Calculated properties

According to HSE06, Ru2ZnAl3 in Cmmm has a lowest optical phonon at the zone centre (negative if imaginary) of 95.87 cm⁻¹.
According to HSE06, tungsten trioxide in P-421m, #113 (-2.25% biaxial strain in the (100) plane) has a lowest optical phonon at the zone centre (negative if imaginary) of 53.77 cm⁻¹.
At the r2SCAN level, potassium niobate in P4mm, #99 (+2% uniaxial strain along [001], other dimensions held) shows a lowest optical phonon at the zone centre (negative if imaginary) of -101.0 cm⁻¹, a mean electronic relative permittivity of 4.910, a long-wavelength refractive index (mean over directions) of 2.216 and a birefringence (extraordinary less ordinary index) of -0.261. When unstrained KNbO3 (Amm2) is measured, the electronic permittivity is 4.69 and the refractive index is 2.33 (at 633 nm). When unstrained KNbO3 (orthorhombic, Amm2) is measured, the size of the birefringence is 0.1789 (single crystal, at 532 nm).
At the r2SCAN level, In3Ga2P4As in Imm2 (-0.5% biaxial strain in the (001) plane) shows a lowest optical phonon at the zone centre (negative if imaginary) of 52.33 cm⁻¹.